First-principles data

barium lead tungsten oxide (BaPbWO6) in P312, No. 149 | DFT-LDA (remark: doubtful: it includes the strain energy of another functional's geometry) | E_f -2.3 eV atom⁻¹
molybdenum gallium oxide (MoGaO4) in I41md, No. 109 | HSE (remark: doubtful: it includes the strain energy of another functional's geometry) | E_f -1.9 eV atom⁻¹